Computed values

Nb$_4$Mn$_4$Ni$_4$Al$_3$Ga (space group P-43m) by MACE-MPA-0 (machine-learned potential) -> unit cell volume (16 atoms) 217.2 Å³
BiCdO$_2$Br (space group Cmcm) by r2SCAN+D4 -> unit cell volume (Z = 4) 381.4 Å³, volume per atom 19.07 Å³
La$_5$AuSn$_2$ (space group Pbam) by r2SCAN -> unit cell volume (16 atoms) 531.3 Å³
LiAg2NpS4 (space group P2/m) by r2SCAN -> unit cell volume (Z = 1) 157.3 Å³
Ba2NiRuO6 (space group Fm-3m) by r2SCAN+U -> unit cell volume (Z = 4) 516.8 Å³
SmCoGa$_4$ (space group Cmcm) by r2SCAN -> unit cell volume (Z = 4) 411.6 Å³
auricupride (Cu$_3$Au) by vdW-DF-cx -> unit cell volume (4 atoms) 51.80 Å³
Pt$_3$Te$_2$ (space group Cmcm) by r2SCAN -> unit cell volume (20 atoms) 399.2 Å³, volume per atom 19.96 Å³
monoclinic HfO2 (space group P21/c) by PBE -> unit cell volume (Z = 4) 138.5 Å³
Nb3Pt4 (space group I4/mmm) by r2SCAN -> unit cell volume 232.2 Å³, number of atoms in the cell 14
LiAgCrO$_4$ (space group I-4) by revTPSS -> unit cell volume (14 atoms) 207.3 Å³, volume per atom 14.81 Å³
Sn$_2$Sb$_2$O$_5$ (space group Cmce) by r2SCAN+rVV10 -> unit cell volume (Z = 4) 656.6 Å³
fcc calcium metal by r2SCAN+rVV10 -> unit cell volume 170.6 Å³, number of atoms in the cell 4, volume per atom 42.66 Å³
Li$_7$TaO$_6$ (space group R3) by SevenNet-0 (machine-learned potential) -> unit cell volume (hexagonal axes) 400.5 Å³, number of atoms in the cell 42, volume per atom 9.536 Å³
Hg$_4$Te$_2$SSe (space group Cm) by r2SCAN -> unit cell volume 505.5 Å³, number of formula units Z 2
Ni2MnGa (space group Fm-3m) by revPBE -> unit cell volume (16 atoms) 200.2 Å³, volume per atom 12.51 Å³
Mo$_5$W$_4$ (space group P-3m1) by PET-OMat-S (machine-learned potential) -> unit cell volume 143.6 Å³, number of formula units Z 1, volume per atom 15.96 Å³
RuPt$_3$ (space group Pmmm) by PBEsol -> unit cell volume (Z = 1) 58.33 Å³
Li$_4$Mg (space group C2/m) by SevenNet-0 (machine-learned potential) -> unit cell volume 199.7 Å³, number of formula units Z 2
Mn$_2$As (dimanganese arsenide) (space group P4/nmm) by PBEsol -> unit cell volume (Z = 2) 78.54 Å³
Cd$_3$Sc$_2$Ge$_3$O$_{12}$ (space group Ia-3d) by r2SCAN -> unit cell volume (160 atoms) 1939 Å³
BaRu$_2$P$_2$ (space group I4/mmm) by r2SCAN -> unit cell volume (Z = 2) 199.3 Å³, volume per atom 19.93 Å³
Nd2GaIrO6 (space group P21/c) by r2SCAN -> unit cell volume 240.6 Å³, number of formula units Z 2
Ba$_3$N$_2$ (tribarium dinitride) (space group P-3m1) by r2SCAN -> unit cell volume (Z = 1) 153.8 Å³, volume per atom 30.77 Å³